First-principles data

formula  space group  system  theory  result
Mn2TiTe6  C2/m  at 300 K  r2SCAN+rVV10  cubic forces at classical thermal displacements percent of harmonic 23; four phonon percent of heat carrying phonons scattering 13; tunnelling percent of conductivity 3
Hg<sub>2</sub>KO<sub>2</sub>I  P6<sub>2</sub>22, no. 180  calculated at 300 K  r2SCAN+rVV10  cubic forces at classical thermal displacements percent of harmonic 20; four phonon percent of heat carrying phonons scattering 24; tunnelling percent of conductivity 25
K<sub>3</sub>P<sub>11</sub>  Pbcn, no. 60  calculated at 300 K  r2SCAN+rVV10  cubic forces at classical thermal displacements percent of harmonic 17; four phonon percent of heat carrying phonons scattering 14; tunnelling percent of conductivity 22
In<sub>2</sub>BeSe<sub>4</sub>  I-42m, no. 121  calculated at 300 K  r2SCAN+rVV10  cubic forces at classical thermal displacements percent of harmonic 18; four phonon percent of heat carrying phonons scattering 10; tunnelling percent of conductivity 1
Ca5Ga6O14  Cmc21  at 600 K  r2SCAN  cubic forces at classical thermal displacements percent of harmonic 24; four phonon percent of heat carrying phonons scattering 20; tunnelling percent of conductivity 58
YHSe  P-6m2, no. 187  calculated at 300 K  r2SCAN  cubic forces at classical thermal displacements percent of harmonic 14; four phonon percent of heat carrying phonons scattering 12; tunnelling percent of conductivity 0.00
MgCa<sub>4</sub>Si<sub>2</sub>N<sub>6</sub>  Fddd, no. 70  calculated at 300 K  r2SCAN  cubic forces at classical thermal displacements percent of harmonic 14; four phonon percent of heat carrying phonons scattering 16; tunnelling percent of conductivity 19
Y2MnTe4  Fd-3m, no. 227  at 300 K  r2SCAN+rVV10  cubic forces at classical thermal displacements percent of harmonic 21; four phonon percent of heat carrying phonons scattering 14; tunnelling percent of conductivity 5
MnMgTeO<sub>6</sub>  P312, no. 149  calculated at 300 K  r2SCAN+U  cubic forces at classical thermal displacements percent of harmonic 13; four phonon percent of heat carrying phonons scattering 4; tunnelling percent of conductivity 2
ScSbO<sub>4</sub>  P2<sub>1</sub>/c, no. 14  calculated at 300 K  r2SCAN  cubic forces at classical thermal displacements percent of harmonic 13; four phonon percent of heat carrying phonons scattering 3; tunnelling percent of conductivity 2
BiP3O9  P21/c  at 600 K  r2SCAN  cubic forces at classical thermal displacements percent of harmonic 18
VLiCs<sub>2</sub>O<sub>4</sub>  Cmc2<sub>1</sub>, no. 36  calculated at 300 K  r2SCAN  cubic forces at classical thermal displacements percent of harmonic 17; four phonon percent of heat carrying phonons scattering 17; tunnelling percent of conductivity 20
BiSr<sub>4</sub>PO  I4mm, no. 107  calculated at 300 K  r2SCAN+rVV10  cubic forces at classical thermal displacements percent of harmonic 17; four phonon percent of heat carrying phonons scattering 21; tunnelling percent of conductivity 10
V<sub>2</sub>Ni<sub>2</sub>SrO<sub>8</sub>  I4<sub>1</sub>cd, no. 110  calculated at 600 K  r2SCAN+U  cubic forces at classical thermal displacements percent of harmonic 21; four phonon percent of heat carrying phonons scattering 16; tunnelling percent of conductivity 56
MoSI  F-43m, no. 216  calculated at 300 K  r2SCAN  cubic forces at classical thermal displacements percent of harmonic 12; four phonon percent of heat carrying phonons scattering 3; tunnelling percent of conductivity 2
Cr<sub>2</sub>NiS<sub>4</sub>  C2/m, no. 12  calculated at 300 K  r2SCAN  cubic forces at classical thermal displacements percent of harmonic 17; four phonon percent of heat carrying phonons scattering 6; tunnelling percent of conductivity 3
La<sub>2</sub>OSeF<sub>2</sub>  P6<sub>3</sub>/m, no. 176  calculated at 300 K  r2SCAN  cubic forces at classical thermal displacements percent of harmonic 16; four phonon percent of heat carrying phonons scattering 5; tunnelling percent of conductivity 13
MgTiIrGa  F-43m  at 300 K  r2SCAN  cubic forces at classical thermal displacements percent of harmonic 13; four phonon percent of heat carrying phonons scattering 5; tunnelling percent of conductivity 3
Ba<sub>6</sub>SeS<sub>5</sub>  C2/m, no. 12  calculated at 300 K  r2SCAN+rVV10  cubic forces at classical thermal displacements percent of harmonic 19; four phonon percent of heat carrying phonons scattering 7
pentaniobium trisilicide  I4/mcm, no. 140  calculated at 300 K  r2SCAN  cubic forces at classical thermal displacements percent of harmonic 12; four phonon percent of heat carrying phonons scattering 4; tunnelling percent of conductivity 2
LaCsS<sub>2</sub>  R-3m, no. 166  calculated at 300 K  r2SCAN+rVV10  cubic forces at classical thermal displacements percent of harmonic 22; four phonon percent of heat carrying phonons scattering 11; tunnelling percent of conductivity 2
Cr(SeO3)F  P-1  at 600 K  r2SCAN+U  cubic forces at classical thermal displacements percent of harmonic 22; four phonon percent of heat carrying phonons scattering 15; tunnelling percent of conductivity 11
BaMn2AsP  I4mm  at 300 K  r2SCAN  cubic forces at classical thermal displacements percent of harmonic 20; four phonon percent of heat carrying phonons scattering 13; tunnelling percent of conductivity 2
ScBiSr<sub>2</sub>O<sub>6</sub>  P2<sub>1</sub>/c, no. 14  calculated at 300 K  r2SCAN  cubic forces at classical thermal displacements percent of harmonic 16; four phonon percent of heat carrying phonons scattering 9; tunnelling percent of conductivity 11